First-principles data

At the r²SCAN+rVV10 level, bilayer Mg2Al2Se5 shows an out-of-plane interlayer stiffness of 36.8 GPa/nm, a shear-mode force constant per unit area of 9.6 GPa/nm and a z_min(upper-layer nuclei) − z_max(lower-layer nuclei) of 3.353 angstrom.